{"compound": "Ba₃Pt₃Zn", "space_group": "C2/m, no. 12", "method": "r²SCAN", "barium 5d density of states at the Fermi energy per eV per barium atom": 0.36, "platinum 5d density of states at the Fermi energy per eV per platinum atom": 0.12, "zinc 3d density of states at the Fermi energy per eV per zinc atom": 0.006}
{"compound": "Sc₂Zn₂Al", "space_group": "Immm, no. 71", "method": "r²SCAN", "scandium 3d density of states at the Fermi energy per eV per scandium atom": 1.54, "zinc 3d density of states at the Fermi energy per eV per zinc atom": 0.017, "aluminum 3p density of states at the Fermi energy per eV per aluminum atom": 0.28}
{"compound": "La₂Pt₄GaGe₃", "space_group": "P4̄m2, no. 115", "method": "r²SCAN", "germanium 4p density of states at the Fermi energy per eV per germanium atom": 0.40}
{"compound": "TiTa₄B₆", "space_group": "Cmmm, no. 65", "method": "r²SCAN", "titanium 3d density of states at the Fermi energy per eV per titanium atom": 0.41, "tantalum 5d density of states at the Fermi energy per eV per tantalum atom": 0.32, "boron 2p density of states at the Fermi energy per eV per boron atom": 0.045}
{"compound": "Ba₄InBi₈", "space_group": "Pmm2, no. 25", "method": "r²SCAN+rVV10", "barium 5d density of states at the Fermi energy per eV per barium atom": 0.20, "indium 5s density of states at the Fermi energy per eV per indium atom": 0.10, "indium 5p density of states at the Fermi energy per eV per indium atom": 0.14, "bismuth 6s density of states at the Fermi energy per eV per bismuth atom": 0.026, "bismuth 6p density of states at the Fermi energy per eV per bismuth atom": 0.40}
{"compound": "Ca₄In₃Ge", "space_group": "Pmm2, no. 25", "method": "r²SCAN", "calcium 3d density of states at the Fermi energy per eV per calcium atom": 0.34, "indium 5s density of states at the Fermi energy per eV per indium atom": 0.024, "indium 5p density of states at the Fermi energy per eV per indium atom": 0.65, "germanium 4s density of states at the Fermi energy per eV per germanium atom": 0.005, "germanium 4p density of states at the Fermi energy per eV per germanium atom": 0.29}
{"compound": "La₅AsTe₄", "space_group": "I4/mmm, no. 139", "method": "r²SCAN+rVV10", "lanthanum 5d density of states at the Fermi energy per eV per lanthanum atom": 0.83, "lanthanum 4f density of states at the Fermi energy per eV per lanthanum atom": 0.18, "arsenic 4s density of states at the Fermi energy per eV per arsenic atom": 0.002, "arsenic 4p density of states at the Fermi energy per eV per arsenic atom": 0.065, "tellurium 5s density of states at the Fermi energy per eV per tellurium atom": 0.004, "tellurium 5p density of states at the Fermi energy per eV per tellurium atom": 0.071}
{"compound": "Y₃TiGa₁₂", "space_group": "P4/mmm, no. 123", "method": "r²SCAN", "yttrium 4d density of states at the Fermi energy per eV per yttrium atom": 0.40, "titanium 3d density of states at the Fermi energy per eV per titanium atom": 1.06, "gallium 4s density of states at the Fermi energy per eV per gallium atom": 0.099, "gallium 4p density of states at the Fermi energy per eV per gallium atom": 0.23}
{"compound": "Y₂Pd₄Al₃", "space_group": "Cmce, no. 64", "method": "r²SCAN", "yttrium 4d density of states at the Fermi energy per eV per yttrium atom": 0.78, "palladium 4d density of states at the Fermi energy per eV per palladium atom": 0.21, "aluminum 3p density of states at the Fermi energy per eV per aluminum atom": 0.46}
{"compound": "NaRh₂GeAs", "space_group": "I4mm, no. 107", "method": "r²SCAN", "rhodium 4d density of states at the Fermi energy per eV per rhodium atom": 0.31, "germanium 4s density of states at the Fermi energy per eV per germanium atom": 0.053, "germanium 4p density of states at the Fermi energy per eV per germanium atom": 0.19, "arsenic 4s density of states at the Fermi energy per eV per arsenic atom": 0.034, "arsenic 4p density of states at the Fermi energy per eV per arsenic atom": 0.28}
{"compound": "Ni₅Zn₂B₂", "space_group": "Cmce, no. 64", "method": "r²SCAN", "nickel 3d density of states at the Fermi energy per eV per nickel atom": 0.45, "zinc 3d density of states at the Fermi energy per eV per zinc atom": 0.005, "boron 2p density of states at the Fermi energy per eV per boron atom": 0.21}
{"compound": "Mn₂MoAl", "space_group": "Fm3̄m, no. 225", "method": "r²SCAN", "manganese 3d density of states at the Fermi energy per eV per manganese atom": 0.38, "molybdenum 4d density of states at the Fermi energy per eV per molybdenum atom": 0.44, "aluminum 3p density of states at the Fermi energy per eV per aluminum atom": 0.17}
{"compound": "Mo6Co7", "space_group": "R-3m", "method": "r²SCAN", "molybdenum 4d density of states at the Fermi energy per eV per molybdenum atom": 0.79, "cobalt 3d density of states at the Fermi energy per eV per cobalt atom": 0.80}
{"compound": "TaVCo", "space_group": "Amm2, no. 38", "method": "r²SCAN", "tantalum 5d density of states at the Fermi energy per eV per tantalum atom": 0.72, "vanadium 3d density of states at the Fermi energy per eV per vanadium atom": 0.89, "cobalt 3d density of states at the Fermi energy per eV per cobalt atom": 0.80}
{"compound": "Rb₂Mg₃ScF₁₂", "space_group": "R3̄m, no. 166", "method": "r²SCAN", "scandium 3d density of states at the Fermi energy per eV per scandium atom": 0.010, "fluorine 2p density of states at the Fermi energy per eV per fluorine atom": 0.70}
{"compound": "Y₂Ni₄Ge₃P", "space_group": "P4mm, no. 99", "method": "r²SCAN", "yttrium 4d density of states at the Fermi energy per eV per yttrium atom": 0.58, "nickel 3d density of states at the Fermi energy per eV per nickel atom": 0.65, "germanium 4s density of states at the Fermi energy per eV per germanium atom": 0.037, "germanium 4p density of states at the Fermi energy per eV per germanium atom": 0.30, "phosphorus 3p density of states at the Fermi energy per eV per phosphorus atom": 0.19}
{"compound": "SrIn6Ga2", "space_group": "P4/mmm", "method": "r²SCAN", "strontium 4d density of states at the Fermi energy per eV per strontium atom": 0.40, "indium 5s density of states at the Fermi energy per eV per indium atom": 0.15, "indium 5p density of states at the Fermi energy per eV per indium atom": 0.29, "gallium 4s density of states at the Fermi energy per eV per gallium atom": 0.047, "gallium 4p density of states at the Fermi energy per eV per gallium atom": 0.35}
{"compound": "MgAg4Ga2", "space_group": "I4/mmm", "method": "r²SCAN", "silver 4d density of states at the Fermi energy per eV per silver atom": 0.037, "gallium 4s density of states at the Fermi energy per eV per gallium atom": 0.079, "gallium 4p density of states at the Fermi energy per eV per gallium atom": 0.26}
{"compound": "Mg₃Ir₃Ga₂", "space_group": "Immm, no. 71", "method": "r²SCAN", "iridium 5d density of states at the Fermi energy per eV per iridium atom": 0.44, "gallium 4s density of states at the Fermi energy per eV per gallium atom": 0.036, "gallium 4p density of states at the Fermi energy per eV per gallium atom": 0.21}
{"compound": "Hf₂CoAs₂", "space_group": "P6₃/mmc, no. 194", "method": "r²SCAN", "hafnium 5d density of states at the Fermi energy per eV per hafnium atom": 0.33, "cobalt 3d density of states at the Fermi energy per eV per cobalt atom": 0.41, "arsenic 4s density of states at the Fermi energy per eV per arsenic atom": 0.013, "arsenic 4p density of states at the Fermi energy per eV per arsenic atom": 0.056}
{"compound": "SrRhAs₂", "space_group": "Imm2, no. 44", "method": "r²SCAN", "strontium 4d density of states at the Fermi energy per eV per strontium atom": 0.32, "rhodium 4d density of states at the Fermi energy per eV per rhodium atom": 0.96, "arsenic 4s density of states at the Fermi energy per eV per arsenic atom": 0.017, "arsenic 4p density of states at the Fermi energy per eV per arsenic atom": 0.33}
{"compound": "MnHf₅N₆", "space_group": "C2/m, no. 12", "method": "r²SCAN", "manganese 3d density of states at the Fermi energy per eV per manganese atom": 0.16, "hafnium 5d density of states at the Fermi energy per eV per hafnium atom": 0.46, "nitrogen 2p density of states at the Fermi energy per eV per nitrogen atom": 0.096}
{"compound": "ScHfAu₂", "space_group": "P4/mmm, no. 123", "method": "r²SCAN", "scandium 3d density of states at the Fermi energy per eV per scandium atom": 1.10, "hafnium 5d density of states at the Fermi energy per eV per hafnium atom": 1.43, "gold 5d density of states at the Fermi energy per eV per gold atom": 0.13}
{"compound": "Ba₂NiRh₂", "space_group": "Immm, no. 71", "method": "r²SCAN", "barium 5d density of states at the Fermi energy per eV per barium atom": 0.22, "nickel 3d density of states at the Fermi energy per eV per nickel atom": 0.67, "rhodium 4d density of states at the Fermi energy per eV per rhodium atom": 0.66}